Calculated properties

- O12TeTm6 [R-3]: r²SCAN splitting between the lowest and second-lowest conduction bands 2.11 eV, valence-band hole effective mass 3.9 mₑ, hole density-of-states effective mass 12 mₑ, effective density of states at the valence band edge at 300 K 1e+21 per cm³